Simulation summary

r2SCAN gives the (11-20) ordered Mg0.2Cd0.8S0.4Te0.6 surface [R3m] (d_slab = 8.8 Å) a surface ionization potential of 5.81 eV. r2SCAN+rVV10 gives the (100) surface of K2PdAs2 [Cmcm] (ending in As over K2Pd, from the bulk band edges) a surface ionization potential of 3.18 eV. HSE06 gives the (100) Pb3SeTe2 surface [Pmmn] (d_slab = 6.7 Å) a surface ionization potential of 4.56 eV. HSE06 predicts that the (101) Sn2PtRuNb2 surface [I-42d] (outermost layer NbSn, subsurface Pt, NbSn and Ru, from the bulk band edges) has a surface ionization potential of 4.77 eV. r2SCAN predicts that the (010) AlCdSbS surface [Pca2_1] has a surface ionization potential of 5.09 eV. HSE06 predicts that the (010) surface of Li2CdSiO4 [Pmn21] (ending in Li2O2 over O, from the bulk band edges) has a surface ionization potential of 7.10 eV. r2SCAN predicts that a (110) film of KNa2Sb (about 8 Å thick) has an ionization potential of 3.41 eV. r2SCAN+rVV10 predicts that the (01-18) InZnAsTe surface [R3m] (outermost layer InAs, subsurface ZnTe, from the bulk band edges) has a surface ionization potential of 5.09 eV.